Compound	Symmetry	Functional	Lowest zone-center optical phonon frequency (negative if imaginary) [1/cm]	Direction-averaged CLTE at 300 K [×10⁻⁶ K⁻¹]	Grüneisen coefficient at a temperature of 300 K	Molar heat capacity at constant pressure and 300 K [J/(mol K)]	Entropy at 298.15 K [J/(mol K)]
CaCu4In	F-43m	DFT (r2SCAN)	103.7	17.50	1.961	149.28	218.10